Simulation summary

Task: estimate the r2SCAN meta-GGA result for BaMg6Zn6 in Immm, orthorhombic.
Answer: 450 nm reflectance 79 %, 550 nm reflectance 80 %, 633 nm reflectance 79 % and 650 nm reflectance 79 %

Task: estimate the r2SCAN+rVV10 result for the W(110) [Im-3m]/tetragonal CuInSe2(101) interface (remark: this method failed a lab check: work of separation).
Answer: work of separation 2.50 J/m^2

Task: estimate the r2SCAN+rVV10 result for Ba2Cu2ZrSe5 in C2/m, monoclinic (temperature: 300 K).
Answer: median heat-carrier speed in the least thermally conductive direction 1.4 km/s and median τ of heat-carrying phonons along the direction of lowest κ 15 ps

Task: estimate the r2SCAN meta-GGA result for ScLa2 in I4/mmm, tetragonal.
Answer: ρλ along the c-axis 17.76 10⁻¹⁶ Ω m²

Q: What does r2SCAN meta-GGA give for the Mössbauer signal from 57Fe nuclei in Ti5NbFe4 in P4/mmm, tetragonal?
A: The average isomer shift relative to α-Fe is -0.28 mm/s.

Task: estimate the r2SCAN meta-GGA result for CuAu-type copper indium disulfide ((001) plane strained biaxially by -1%).
Answer: softest optical mode frequency at q = 0 (negative if unstable) 66.12 cm⁻¹

Q: What does r2SCAN with spin–orbit coupling give for argyrodite Li6O(PO4)Br?
A: The valence-band split-off energy is 0.12 eV, the valence-band spin-splitting energy is 0.00 meV and the magnitude of the conduction-band spin splitting is 0.00 meV.

Q: What does HSE06 hybrid DFT give for La at the Ba position (La_Ba) in BaPt2S3 in P4_12_12, tetragonal?
A: The donor level (0/+) above Ev is 2.02 eV and the donor level (0/+) below Ec is 0.05 eV.